Simulation summary

Compound	Symmetry	Theory	Remark	Result
Pu2TlCsCl8	P2/m, monoclinic	r²SCAN+rVV10	-	convex hull distance ΔE_hull 104 meV per atom; crystal binding energy relative to isolated atoms 3.94 eV atom⁻¹; crystallographic density D_x 4.53 g/cm³; formation energy E_f calculated with spin–orbit coupling (SOC) -2.149 eV atom⁻¹
WAc2NaO6	R-3, rhombohedral	r²SCAN+U	-	convex hull distance ΔE_hull 0.0 meV per atom; crystallographic density D_x 8.95 g/cm³
CuUBaAs3	Cmcm, orthorhombic	r²SCAN+rVV10	-	convex hull distance ΔE_hull 40 meV per atom; crystal binding energy relative to isolated atoms 4.46 eV atom⁻¹; crystallographic density D_x 7.38 g/cm³; formation energy E_f calculated with spin–orbit coupling (SOC) -0.896 eV atom⁻¹
TmNaBr4	P2/m, monoclinic	r²SCAN+rVV10	4f levels left out	convex hull distance ΔE_hull 18 meV per atom; crystallographic density D_x 4.61 g/cm³
Na3K2CsBr6	C2/m, monoclinic	r²SCAN+rVV10	-	convex hull distance ΔE_hull 43 meV per atom; crystal binding energy relative to isolated atoms 3.10 eV atom⁻¹; crystallographic density D_x 3.29 g/cm³
PtAt2Br2	Cmmm, orthorhombic	r²SCAN+rVV10	-	convex hull distance ΔE_hull 0.0 meV per atom; crystallographic density D_x 8.22 g/cm³; formation energy E_f calculated with spin–orbit coupling (SOC) -0.252 eV atom⁻¹; DOS at E_F with SOC 0.05 per eV per atom
Li2PbGeCl6	R3	r²SCAN+rVV10	-	convex hull distance ΔE_hull 42 meV per atom; crystal binding energy relative to isolated atoms 3.36 eV atom⁻¹; crystallographic density D_x 3.56 g/cm³; formation energy E_f calculated with spin–orbit coupling (SOC) -1.505 eV atom⁻¹
ScHTe	P-6m2	r2SCAN	-	convex hull distance ΔE_hull 14 meV per atom; crystal binding energy relative to isolated atoms 3.93 eV atom⁻¹; crystallographic density D_x 5.75 g/cm³; formation energy E_f calculated with spin–orbit coupling (SOC) -1.050 eV atom⁻¹